DFT results

At the r2SCAN meta-GGA level, Sr4CaMn2O6S2 (P-4m2) shows a charge-current spin polarization P_j of 100 %.
According to r2SCAN+rVV10, Ca5CAs2 (P21/c) has a largest local moment of 0.09 μ_B, a magnetisation μ_0M of 0.00 T and an energy advantage of parallel spin alignment over the best alternative arrangement of -4 meV per magnetic atom.